Li₄Ni₃FeO₈ (P1̄) by r2SCAN+U, harmonic, at constant volume => harmonic isochoric heat capacity at 298 K from r2SCAN with a Hubbard U correction 302 J/(mol K)
Li4WO5 (I4) by r2SCAN+U, harmonic, at constant volume => harmonic isochoric heat capacity at 298 K from r2SCAN with a Hubbard U correction 183 J/(mol K)
Li₆NiCo₂O₆F₃ (P2₁/c) by harmonic phonons (r2SCAN+U, with PBEsol+U's Born charges) => harmonic isochoric heat capacity at 298 K from r2SCAN with a Hubbard U correction 333 J/(mol K)
Li₂TiO₃ (C2/c) by r2SCAN+U, harmonic, at constant volume => harmonic isochoric heat capacity at 298 K from r2SCAN with a Hubbard U correction 109.8 J/(mol K); vs experimental value: Li2TiO3 (A): heat capacity 109.65 J/(mol K) (298 K)